{"compound": "CaMg2PAs", "space_group": "Cm", "method": "MS1", "volume of the unit cell (10 atoms) [Å³]": 227.2}
{"compound": "Lu2Ti2O7 (lutetium titanate)", "space_group": "P2_1, no. 4", "method": "r²SCAN+U", "volume of the unit cell [Å³]": 499.4, "number of atoms in the cell": 44, "volume per atom [Å³]": 11.35}
{"compound": "FrZnBi", "space_group": "P-6m2, no. 187", "method": "PBEsol", "volume of the unit cell (3 atoms) [Å³]": 116.6}
{"compound": "Ag3Zn", "space_group": "Pm-3m, no. 221", "method": "AM05", "volume of the unit cell [Å³]": 63.73, "number of formula units Z": 1}
{"compound": "In3C2", "space_group": "P-1", "method": "r2SCAN", "volume of the unit cell (40 atoms) [Å³]": 825.2, "volume per atom [Å³]": 20.63}
{"compound": "Cs5GeO3(NH)(NH2)", "space_group": "Pc, no. 7", "method": "r2SCAN", "volume of the unit cell [Å³]": 651.3, "number of atoms in the cell": 28}
{"compound": "PtCu2Al", "space_group": "P2/m, no. 10", "method": "r²SCAN+SOC", "volume of the unit cell [Å³]": 52.53, "number of atoms in the cell": 4}
{"compound": "rhombohedral BiAlO3", "space_group": "R3c, no. 161", "method": "PBEsol", "volume of the unit cell (hexagonal axes, 30 atoms) [Å³]": 330.0}
{"compound": "ScInS2", "space_group": "R3m, no. 160", "method": "HSE06", "volume of the unit cell (hexagonal axes, Z = 3) [Å³]": 273.1}
{"compound": "C10H7Cu3I2N2S", "space_group": "C2/m, no. 12", "method": "r²SCAN+rVV10", "volume of the unit cell [Å³]": 1306, "number of formula units Z": 4, "volume per atom [Å³]": 13.06}
{"compound": "Al7P4As3", "space_group": "R3, no. 146", "method": "SevenNet-l3i5 (machine-learned potential)", "volume of the unit cell (hexagonal axes, Z = 3) [Å³]": 916.9}
{"compound": "Ru2NiCu", "space_group": "P4/mmm, no. 123", "method": "PBEsol", "volume of the unit cell [Å³]": 48.89, "number of formula units Z": 1}
{"compound": "Nb12Pt3In", "space_group": "Pmmm, no. 47", "method": "r2SCAN", "volume of the unit cell [Å³]": 281.9, "number of formula units Z": 1}
{"compound": "SrGeO3", "space_group": "P-1", "method": "HSE06", "volume of the unit cell (Z = 6) [Å³]": 489.3}
{"compound": "Sc6NiRu2Ir3", "space_group": "C2/m, no. 12", "method": "PBEsol", "remark": "doubtful: it relaxed to a cell whose proportions differ from the given one's by over 8%", "volume of the unit cell (Z = 2) [Å³]": 382.3}
{"compound": "CoAgAl2", "space_group": "P4/mmm, no. 123", "method": "PET-OMat-S (machine-learned potential)", "volume of the unit cell [Å³]": 56.29, "number of atoms in the cell": 4}
{"compound": "Ti3Mo2Rh", "space_group": "P4/mmm, no. 123", "method": "PET-OMAD-S (machine-learned potential)", "volume of the unit cell [Å³]": 89.63, "number of formula units Z": 1}
{"compound": "Zr2Si3Ge", "space_group": "Pm, no. 6", "method": "PBEsol", "volume of the unit cell [Å³]": 100.1, "number of formula units Z": 1}
{"compound": "Mn4FeGe3", "space_group": "P-31m", "method": "r2SCAN", "volume of the unit cell (16 atoms) [Å³]": 221.8}
{"compound": "YLaIrZn", "space_group": "F-43m, no. 216", "method": "PBEsol", "volume of the unit cell [Å³]": 350.6, "number of atoms in the cell": 16, "volume per atom [Å³]": 21.91}
{"compound": "MgMn3Au2Te12", "space_group": "P2/m", "method": "r2SCAN", "volume of the unit cell [Å³]": 526.3, "number of atoms in the cell": 18}
{"compound": "anatase-type zirconia", "space_group": "I4_1/amd, no. 141", "method": "SevenNet-0+D3(BJ) (machine-learned potential)", "volume of the unit cell [Å³]": 176.6, "number of atoms in the cell": 12, "volume per atom [Å³]": 14.72}
{"compound": "LiInP", "space_group": "P-3m1, no. 164", "method": "B1WC", "volume of the unit cell (6 atoms) [Å³]": 122.4}
{"compound": "Ta2WCN2", "space_group": "Amm2, no. 38", "method": "LDA", "volume of the unit cell [Å³]": 132.4, "number of atoms in the cell": 12}